| crystal | symmetry | theory | worst-axis ρ_0λ [×10⁻¹⁶ Ω m²] |
|---|---|---|---|
| Y₄Bi₃P | Cmmm | r2SCAN+rVV10 | 82.5 |